PBE+D3(BJ) run on SrBaO20 (P422) finished: cell volume V = 298.8 Å³, number of formula units Z = 1
GGA-PBEsol run on Na3TeH (Pm-3m) finished: cell volume V (Z = 1) = 104.2 Å³
GGA-PBE run on InPt2La2 (P4/mbm) finished: cell volume V (Z = 2) = 251.2 Å³
MS-PBEl run on RuSrBa2O6 (Fm-3m) finished: cell volume V (40 atoms) = 641.9 Å³
MACE-MPA-0 (machine-learned potential) run on Sr2STe (R-3m) finished: cell volume V (hexagonal axes) = 391.2 Å³, number of formula units Z = 3
r²SCAN run on orthorhombic perovskite MgTiO3 (Pnma) finished: cell volume V = 196.8 Å³, number of formula units Z = 4
GFN1-xTB (tight binding) run on GaAs (gallium arsenide) (Cmc21) finished: cell volume V (Z = 4) = 192.5 Å³
GGA-PBE run on Hf3CaBa2O9 (P4/mmm) finished: cell volume V = 217.2 Å³, number of atoms in the cell = 15
PBE+D3(BJ) run on Ti4N4Cl3Br (Fmm2) finished: cell volume V (48 atoms) = 815.7 Å³
GGA-PBE run on Ti2HfSr3O9 (P4/mmm) finished: cell volume V = 194.1 Å³, number of atoms in the cell = 15, volume per atom = 12.94 Å³
GGA-PBE run on In4Cu5Ni3 (P63/mmc) finished: cell volume V (Z = 2) = 355.0 Å³
PET-OMat-S (machine-learned potential) run on Ge3Si3N8 (R3) finished: cell volume V (hexagonal axes) = 448.4 Å³, number of formula units Z = 3
HSE03 run on MoCo2Cu (I4/mmm) finished: cell volume V = 92.17 Å³, number of atoms in the cell = 8
vdW-DF3-opt2 run on Re2PdO8 (P-4) finished: cell volume V = 186.3 Å³, number of formula units Z = 1
r²SCAN run on h-ZrRuP (P-62m) finished: cell volume V = 137.1 Å³, number of atoms in the cell = 9, volume per atom = 15.23 Å³
GGA-PBEsol run on SnC5Si2 (I-4) finished: cell volume V = 163.2 Å³, number of atoms in the cell = 16, volume per atom = 10.20 Å³